{"compound": "C11H7ClN4O", "space_group": "P-1", "method": "r²SCAN+rVV10", "∂Eg/∂p [meV/GPa]": -98.2, "calculated band gap volume deformation potential [eV]": 1.31, "calculated dE_g^dir/d ln V [eV]": 1.56, "bulk modulus [GPa]": 13.4}
{"compound": "SiH2S", "space_group": "Pmmn", "method": "HSE06", "calculated lowest direct bandgap [eV]": 4.72, "calculated energy gap including spin-orbit interaction [eV]": 4.34}
{"compound": "C2N2Se", "space_group": "Cmce", "method": "HSE06+BSE", "binding energy E_bind of the lowest momentum-direct exciton [eV]": 2.066, "n_BSE(589 nm)": 1.851}
{"compound": "CaAg2In", "space_group": "Fm-3m", "method": "r2SCAN", "remark": "without LO-TO splitting", "highest-frequency Γ mode without LO–TO splitting [1/cm]": 198}
{"compound": "Sc2HfCo3", "space_group": "P4/mmm", "method": "r2SCAN", "density of electronic states at εF [per eV per atom]": 0.35}
{"compound": "ScZnGaIn", "space_group": "Pmmm", "method": "LDA", "formation energy from the elements [eV/atom]": -0.46}
{"compound": "Zn8S4Se3Te", "space_group": "P3m1", "system": "Sb_S (site 3 of 4), sublattice concentration 1/12", "method": "r2SCAN", "remark": "doubtful: the moment doesn't fit the electron count, so bands are partly filled on this k-mesh", "total magnetic moment per cell [μ_B]": 0.750, "largest single-site spin moment (m_max) [μ_B]": 0.177}
{"compound": "Ba4Pt", "space_group": "Pm-3m", "system": "(001)-plane biaxial strain: +0.75%", "method": "HSE06", "mean atomic volume [Å^3/atom]": 53.3}
{"compound": "Mn3Co", "space_group": "P4/mmm", "method": "r2SCAN", "remark": "metallic, and in good metals electrons carry most of the heat", "bulk/shear modulus ratio": 1.46, "vl [km/s]": 5.29, "speed of sound (transverse waves) [km/s]": 3.17, "average sound velocity [km/s]": 3.50, "characteristic Debye temperature Θ [K]": 444, "minimum phonon thermal conductivity [W/mK]": 1.2}
{"compound": "Ca3Hf3TaN8", "space_group": "R-3m", "method": "r2SCAN", "plasma energy ħω_p [eV]": 1.93, "vF,rms [×10⁵ m/s]": 3.02, "bulk resistivity × electron mean free path [×10⁻¹⁶ Ω m²]": 42.3, "smallest intraband plasma frequency [eV]": 1.43, "largest principal value of ωp [eV]": 2.14, "resistivity–mean free path product along the best axis [×10⁻¹⁶ Ω m²]": 35.6}
{"compound": "K2Sc2Bi2Se", "space_group": "I4/mmm", "method": "r²SCAN+rVV10", "Sc quadrupolar coupling constant CQ (absolute value) [MHz]": 20.9, "highest-frequency Sc NQR line [MHz]": 4.13, "Bi-site Vzz [×10²¹ V/m²]": -6.09, "EFG asymmetry parameter η at the Bi site": 0.00, "Bi quadrupolar coupling constant CQ (absolute value) [MHz]": 62.1, "highest-frequency Bi NQR line [MHz]": 10.4}
{"compound": "Sr5Bi2OS", "space_group": "P4/mmm", "method": "r²SCAN+rVV10", "mh (∥ ab) [m0]": 0.21, "hole eff. mass (c direction) [m0]": 2.4}
{"compound": "WMn3B4", "space_group": "Pm", "method": "r2SCAN", "local magnetic moment on W [μ_B]": -0.04}
{"compound": "BaVN3", "space_group": "P21/m", "method": "r2SCAN", "V quadrupolar coupling constant CQ (absolute value) [MHz]": 1.14, "highest-frequency V NQR line [MHz]": 0.236}
{"compound": "Hf2Ru", "space_group": "P4/mmm", "system": "using the Ta2Ru cell parameters", "method": "r2SCAN", "calculated energy gap [eV]": 0.00}
{"compound": "NbWMo4", "space_group": "Cmm2", "method": "PET-OMAD-S (machine-learned potential)", "remark": "without LO-TO splitting", "highest-frequency Γ mode without LO–TO splitting [1/cm]": 250}
{"compound": "cesium carbonate", "space_group": "P21/c", "method": "PBEsol", "formation energy from the elements [eV/atom]": -1.81, "experimental value": "formation enthalpy -1139.7 kJ/mol, or -1.9687 eV/atom (298 K)"}
{"compound": "ZrNb2Sn", "space_group": "Cmcm", "method": "r2SCAN", "L* value": 79, "a* coordinate in CIELAB color space": 0.00, "CIELAB b*": 2, "C*ab": 2}
{"compound": "terbium trialuminide", "space_group": "R-3m", "method": "r2SCAN", "plasma energy ħω_p [eV]": 3.85, "vF,rms [×10⁵ m/s]": 6.51, "bulk resistivity × electron mean free path [×10⁻¹⁶ Ω m²]": 23.1, "smallest intraband plasma frequency [eV]": 3.76, "largest principal value of ωp [eV]": 4.02, "resistivity–mean free path product along the best axis [×10⁻¹⁶ Ω m²]": 22.0}
{"compound": "Cs3Al2P3", "space_group": "P21/m", "method": "r²SCAN+rVV10", "Cs 5p orbital occupancy per atom": 5.9, "DOS-weighted average of E − E_VBM over occupied Cs 5p states [eV]": -9.29, "Al 3p orbital occupancy per atom": 1.8, "P 3p orbital occupancy per atom": 4.3, "DOS-weighted average of E − E_VBM over occupied P 3p states [eV]": -1.65}
{"compound": "BaNiHfS3", "space_group": "Cmcm", "method": "r2SCAN", "nearest-neighbour Ni–S distance [Å]": 2.26, "nearest-neighbour Hf–S distance [Å]": 2.54, "nearest-neighbour Ba–S distance [Å]": 3.07}
{"compound": "Mg2NiPt", "space_group": "I4/mmm", "method": "r2SCAN", "remark": "metallic, and in good metals electrons carry most of the heat", "bulk/shear modulus ratio": 2.20, "vl [km/s]": 4.69, "speed of sound (transverse waves) [km/s]": 2.50, "average sound velocity [km/s]": 2.79, "characteristic Debye temperature Θ [K]": 340, "minimum phonon thermal conductivity [W/mK]": 0.90}
{"compound": "MgHgZn2O4", "space_group": "P3m1", "method": "PBEsol", "frequency of the lowest Γ-point optical mode (negative values denote imaginary frequencies) [1/cm]": 20.62}
{"compound": "In2GaAlP4", "space_group": "Pc", "system": "neutral Al interstitial, 32-atom cell, from the pure elements", "method": "r2SCAN", "defect formation energy [eV]": 3.13}
{"compound": "cubic zinc sulfide", "system": "V_Zn-Ag_Zn associate", "method": "HSE06", "remark": "Ag_Zn–v_Zn can rearrange into a lower defect", "binding energy (EF = Ev + Eg/2, energy released on pairing) [eV]": -0.72, "binding energy (n-type limit, EF = Ec, energy released on pairing) [eV]": -0.91}
{"compound": "InAs(110)–PtSn4 interface", "method": "r2SCAN", "interfacial energy γ [J m-2]": 0.47}
{"compound": "Ca2ZrTiSi2O10", "space_group": "P-1", "system": "Si vacancy", "method": "r²SCAN with HSE06 band edges", "remark": "further charges may be stable", "zero-phonon line for electron capture in charge state -3 [eV]": 2.47, "relaxation energy for electron capture in charge state -3 [eV]": 1.32, "average phonon energy for electron capture in charge state -3 [meV]": 58, "Huang–Rhys factor S (lower bound, electron capture, q = -3)": 22.8, "classical electron capture barrier for charge state -3 [eV]": 0.25, "Eem (radiative e⁻ capture, initial charge -3) [eV]": 1.15}
{"compound": "LaPd2Sn", "space_group": "P63/mmc", "method": "r2SCAN", "mean atoms-in-molecules (AIM) charge on La [e]": 1.59, "mean atoms-in-molecules (AIM) charge on Pd [e]": -0.82, "mean atoms-in-molecules (AIM) charge on Sn [e]": 0.05}
{"compound": "YMg6Ti", "space_group": "P4/mmm", "method": "r2SCAN", "mean atomic volume [Å^3/atom]": 22.9}
{"compound": "P4/mmm FePt(100) on I-42d CuGaS2(110)", "method": "r²SCAN+rVV10", "minimum interfacial distance [Å]": 2.24, "interface dipole [eV]": -0.953}
{"compound": "SnGeOF2", "space_group": "C2/m", "method": "r²SCAN and r²SCAN+rVV10", "high-frequency dielectric constant ε∞": 3.99, "ε_ionic": 8.20, "refractive index n": 2.00, "optical anisotropy Δn": 0.155, "sub-bandgap reflectance": 0.111, "electronic polarizability αe [Å³ per formula unit]": 10.2}
{"compound": "La2Ir7", "space_group": "P63/mmc", "method": "r2SCAN", "formation energy from the elements [eV/atom]": -0.50}